## orthorhombic Sn4Mn6ScGe2 (Amm2, #38)
r2SCAN meta-GGA results
electric field gradient Vzz at Sc: -1.15 ×10²¹ V/m²
Sc quadrupolar asymmetry parameter ηQ: 0.26
modulus of the scandium nuclear quadrupole coupling e²Qq/h: 6.11 MHz
highest pure quadrupole resonance frequency of scandium: 1.30 MHz

## tetragonal MgZr2ScN (P4/mmm, #123), +2.4% (001) biaxial strain, out-of-plane dimension fixed
DFT (PBEsol) results
density of states within about 0.2 eV of the Fermi energy: 0.504 states/eV per atom
ΔE vs. the undeformed cell: 19.70 meV atom⁻¹
mean in-plane stress (negative in compression): 6.894 GPa

## tetragonal Sn2AgCuCa (I-4m2, #119)
r2SCAN meta-GGA results
average interband ε₂ between 800 and 2500 nm: 14

## orthorhombic Rh3Li2B2 (Pbam, #55)
r2SCAN meta-GGA results
ΔEf: -0.53 eV per atom

## A15 Nb3Pt (Pm-3n)
PBEsol+SOC results
superconducting energy gap: 2.7 meV
relative variation of the superconducting energy gap Δ: 25 %
London penetration depth λL: 130 nm
SC coherence length (ξ): 5.5 nm
Sommerfeld constant γ including the electron-phonon factor (1 + λ): 28 mJ/(K² mol of formula units)
electronic density of states N(EF) for both spin directions: 1.25 per eV per atom

## CuMn2As2O8 (P-1), on the lattice of CuZn2As2O8
r2SCAN meta-GGA results
lowest q = 0 optical phonon frequency ν_opt (minus sign if imaginary): 83.20 cm^-1

## rhombohedral CsNa3N4O12 (R32, #155)
r2SCAN meta-GGA results
E_hull: 35 meV atom⁻¹
atomization energy per atom: 3.84 eV per atom
D_calc: 2.56 g/cc

## orthorhombic InCdBr3 (Pnma, #62)
HSE06 hybrid DFT results
theoretical minimum direct band gap: 3.07 eV
theoretical band-gap energy (incl. SOC): 2.83 eV

## cubic IrMoTaTi (F-43m, #216)
DFT (PBEsol) results
bulk resistivity at room temperature: 10.4 μΩ·cm

## SnGeTiO6 (P312), on the lattice of SnGeSiO6
revPBE0 results
lowest q = 0 optical phonon frequency ν_opt (minus sign if imaginary): 117.2 cm^-1

## podlesnoite (BaCa2C2O6F2)
r2SCAN meta-GGA results
root-mean-square displacement of barium atoms along a at 298 K: 0.086 Å
root mean square displacement (RMSD) of Ba along the crystallographic b axis at 298 K: 0.094 Å
u_rms,∥c(Ba, 298 K): 0.100 Å
root-mean-square displacement of calcium atoms along a at 298 K: 0.082 Å
root mean square displacement (RMSD) of Ca along the crystallographic b axis at 298 K: 0.092 Å
u_rms,∥c(Ca, 298 K): 0.083 Å

## silicon, Si-As pair (Si_i–As_Si)
HSE06 hybrid DFT results
metastable (3+/2+) CTL above the VBM: 0.26 eV
metastable (3+/2+) CTL below the CBM: 0.88 eV
metastable (2+/1+) CTL above the VBM: 0.04 eV
metastable (2+/1+) CTL below the CBM: 1.10 eV

## Ti4Mn3Rh (Pmmm)
r2SCAN meta-GGA results
remark: metallic, and in good metals electrons carry most of the heat
bulk-to-shear modulus ratio: 1.85
longitudinal speed of sound: 5.66 km s⁻¹
transverse wave speed cT: 3.17 km s⁻¹
vm: 3.53 km s⁻¹
Debye temperature (ΘD): 439 K
lower limit of lattice thermal conductivity: 1.2 W m-1 K-1

## cubic Y4O (Pm-3m, #221)
r2SCAN+D3(BJ) results
volume per atom: 24.1 Å³ per atom

## monoclinic Bi2K5As2 (C2/m, #12)
r2SCAN+rVV10 results
net magnetic moment μ: 0.00 Bohr magnetons per atom

## rhombohedral molybdenum(III) oxide (R-3c, #167)
r2SCAN+U results
remark: without LO-TO splitting
ω_max(Γ): 650 cm^-1

## monoclinic Ta2CoZn2O8 (C2/c, #15)
r2SCAN+U results
magnetic moment at the Co site: 2.63 μ_B

## orthorhombic Ta2Ba2O7 (Cmcm, #63), hole-type charge carriers
HSE06+SOC results
thermoelectric power at 900 K and a carrier density of 1e+18 cm⁻³: 821 uV/K
thermoelectric power at 900 K and a carrier density of 1e+19 cm⁻³: 623 uV/K
thermoelectric power at 900 K and a carrier density of 1e+20 cm⁻³: 425 uV/K
thermoelectric power at 900 K and a carrier density of 1e+21 cm⁻³: 233 uV/K

## triclinic MnK2Se2S (P-1, #2)
r2SCAN+rVV10 results
electric field gradient Vzz at Mn: -1.77 ×10²¹ V/m²
Mn quadrupolar asymmetry parameter ηQ: 0.65
modulus of the manganese nuclear quadrupole coupling e²Qq/h: 14.1 MHz
highest pure quadrupole resonance frequency of manganese: 3.95 MHz
electric field gradient Vzz at S: -5.12 ×10²¹ V/m²
S quadrupolar asymmetry parameter ηQ: 0.43

## orthorhombic Pd6HfSc5 (Immm, #71)
r2SCAN meta-GGA results
hyperbolic bandwidth: 0.00 eV
average interband ε₂ between 800 and 2500 nm: 11

## cubic GaCu4Sc (F-43m, #216)
r2SCAN meta-GGA results
remark: metallic, and in good metals electrons carry most of the heat
bulk-to-shear modulus ratio: 2.10
longitudinal speed of sound: 5.39 km s⁻¹
transverse wave speed cT: 2.91 km s⁻¹
vm: 3.25 km s⁻¹
Debye temperature (ΘD): 405 K
lower limit of lattice thermal conductivity: 1.1 W m-1 K-1

## Ta28.57O71.43 glass, S incorporated on the Ta site (S_Ta)
HSE06 hybrid DFT results
remark: this method missed its lab check; a learned potential made the glass
std. dev. over sites, vertical level vs. VBM, 0 → -1: 0.21 eV
std. dev. over sites, vertical level vs. VBM, -1 → 0: 0.13 eV

## Ba2Ag2SeTeH2 (P4mm)
PET-MAD-S 1.6+D3(BJ) (machine-learned potential) results
ΔEf: -0.93 eV per atom

## monoclinic In2Zn4Zr3 (C2/m, #12)
r2SCAN meta-GGA results
unscreened free-electron (Drude) plasma energy: 3.39 eV
minimum principal-axis bare plasma energy ħω_p,min: 2.64 eV
lowest plasmon energy: 14.52 eV
percentage of solar radiation absorbed by an opaque slab: 50 %
daylight transmittance of a 10 nm film: 29 %
hyperbolic bandwidth: 0.00 eV